Computed values

[r²SCAN+rVV10 shifted to the HSE06 gap] SnInRbAs2 [#12]: calculated absorption onset relative to the band gap = 0.17 eV, α at 589 nm (direct transitions only) = 45 per μm, theoretical maximum power conversion efficiency of a 0.5 μm thick solar cell from direct absorption = 11.0 %
[SCAN] rock-salt TaC [Fm-3m]: bulk modulus B0 = 348 GPa; vs lab value: bulk modulus = 330 GPa